compound  space group  functional  ΔEf [eV per atom]
Ag6F8Hg  R-3  r²SCAN  -1.2
KInSe2  C2/c  r2SCAN+rVV10  -1.1
CdInAlTeSe3  P1  r2SCAN+rVV10  -0.7
Ga3I7U  Cm  r2SCAN+U  -0.6
AgCl6Rb2Sc  Fm-3m  r²SCAN  -2.1
CaIr4Mg8  I4/mmm  r²SCAN  -0.3
Li4PRb2Sb  Pmm2  HSE  -0.6
S5Sc2Ta  P-1  r2SCAN+rVV10  -1.7